Computed values

| Formula | Symmetry | Case | Functional | Remark | Result |
|---|---|---|---|---|---|
| C<sub>2</sub>H<sub>3</sub>CuN<sub>4</sub>S | P2<sub>1</sub>/c, monoclinic | electron carriers | HSE06+SOC | The electrons are so heavy that they may hop rather than move in bands, which the calculation assumes | Seebeck coefficient at 600 K (doping 1e+18 per cm³) -799 μV/K; Seebeck coefficient at 600 K (doping 1e+19 per cm³) -600 μV/K; Seebeck coefficient at 600 K (doping 1e+20 per cm³) -402 μV/K; Seebeck coefficient at 600 K (doping 1e+21 per cm³) -200 μV/K |
| K<sub>3</sub>(B<sub>12</sub>H<sub>12</sub>)Br | R-3m, rhombohedral | electron carriers | HSE06+SOC | - | Seebeck coefficient at 600 K (doping 1e+18 per cm³) -478 μV/K; Seebeck coefficient at 600 K (doping 1e+19 per cm³) -283 μV/K; Seebeck coefficient at 600 K (doping 1e+20 per cm³) -113 μV/K |